DFT results

Q: What does r2SCAN give for orthorhombic SrMg5Ga2 [#71]?
A: The shortest Mg–Ga distance is 2.73 Å and the shortest Sr–Ga distance is 3.36 Å.

Task: estimate the r2SCAN result for tetragonal CrFe4Rh5 [#123].
Answer: bare intraband plasma frequency ħω_p 3.78 eV, minimum unscreened ħω_p over polarizations 3.19 eV, solar energy absorption of an opaque layer 40 %, visible light transmittance of a 10 nm film 13 %, hyperbolic window width 0.00 eV and mean imaginary dielectric constant ε₂ due to interband transitions at wavelengths of 800 to 2500 nm 37

Q: What does vdW-DF2 give for Ru substituting for Os in OsSi [Pm-3m] (1 in 16) (remark: doubtful: it includes the strain energy of another functional's geometry)?
A: The substitution energy E_sub is -0.5 eV.

Task: estimate the r2SCAN result for a chemically disordered alloy of MnNi0.5Pd0.5 [#123].
Answer: avg. NN spacing (Mn–Pd) 2.66 Å, avg. NN spacing (Mn–Ni) 2.61 Å, mean separation between nearest-neighbor palladium atoms 2.77 Å, avg. NN spacing (Pd–Ni) 2.73 Å and mean separation between nearest-neighbor nickel atoms 2.69 Å